First-principles data

Calculations on Co<sub>2</sub>FeMnP<sub>2</sub> [Pmc2<sub>1</sub>, No. 26] with r²SCAN yield a Mn 3d PDOS at E<sub>F</sub> (states/eV/Mn atom) of 0.16, a Fe 3d PDOS at E<sub>F</sub> (states/eV/Fe atom) of 0.23, a Co 3d PDOS at E<sub>F</sub> (states/eV/Co atom) of 0.27 and a P 3p PDOS at E<sub>F</sub> (states/eV/P atom) of 0.047. With r²SCAN, we obtain for AlGaCa [C2/m, No. 12] a Ca 3d PDOS at E<sub>F</sub> (states/eV/Ca atom) of 0.27, a Ga 4s PDOS at E<sub>F</sub> (states/eV/Ga atom) of 0.068, a Ga 4p PDOS at E<sub>F</sub> (states/eV/Ga atom) of 0.20 and an Al 3p PDOS at E<sub>F</sub> (states/eV/Al atom) of 0.19. Calculations on In<sub>3</sub>PtRh<sub>2</sub> [P-3m1, No. 164] with r²SCAN yield a Rh 4d PDOS at E<sub>F</sub> (states/eV/Rh atom) of 0.79, a Pt 5d PDOS at E<sub>F</sub> (states/eV/Pt atom) of 0.37, an In 5s PDOS at E<sub>F</sub> (states/eV/In atom) of 0.034 and an In 5p PDOS at E<sub>F</sub> (states/eV/In atom) of 0.24. Calculations on Ni<sub>2</sub>GdAs<sub>2</sub> [I4/mmm, No. 139] with r²SCAN yield a Gd 5d PDOS at E<sub>F</sub> (states/eV/Gd atom) of 0.33, a Gd 4f PDOS at E<sub>F</sub> (states/eV/Gd atom) of 0.064, a Ni 3d PDOS at E<sub>F</sub> (states/eV/Ni atom) of 0.40, an As 4s PDOS at E<sub>F</sub> (states/eV/As atom) of 0.023 and an As 4p PDOS at E<sub>F</sub> (states/eV/As atom) of 0.19. Calculations on Zn<sub>3</sub>Ag<sub>2</sub>La<sub>3</sub> [Cmcm, No. 63] with r²SCAN yield a La 5d PDOS at E<sub>F</sub> (states/eV/La atom) of 1.58, a La 4f PDOS at E<sub>F</sub> (states/eV/La atom) of 0.17, an Ag 4d PDOS at E<sub>F</sub> (states/eV/Ag atom) of 0.064 and a Zn 3d PDOS at E<sub>F</sub> (states/eV/Zn atom) of 0.012. With r²SCAN, we obtain for Mn<sub>17</sub>ZrSc [P1, No. 1] a Sc 3d PDOS at E<sub>F</sub> (states/eV/Sc atom) of 0.75, a Zr 4d PDOS at E<sub>F</sub> (states/eV/Zr atom) of 0.97 and a Mn 3d PDOS at E<sub>F</sub> (states/eV/Mn atom) of 0.44. With r²SCAN, we obtain for Au<sub>2</sub>Pd<sub>7</sub>Mn<sub>2</sub> [Imm2, No. 44] a Mn 3d PDOS at E<sub>F</sub> (states/eV/Mn atom) of 0.12, a Pd 4d PDOS at E<sub>F</sub> (states/eV/Pd atom) of 0.28 and an Au 5d PDOS at E<sub>F</sub> (states/eV/Au atom) of 0.10. With r2SCAN+rVV10, we obtain for KMn2Cr3Te8 [C2/m] a Mn 3d PDOS at E<sub>F</sub> (states/eV/Mn atom) of 0.22, a Cr 3d PDOS at E<sub>F</sub> (states/eV/Cr atom) of 0.23, a Te 5s PDOS at E<sub>F</sub> (states/eV/Te atom) of 0.013 and a Te 5p PDOS at E<sub>F</sub> (states/eV/Te atom) of 0.47.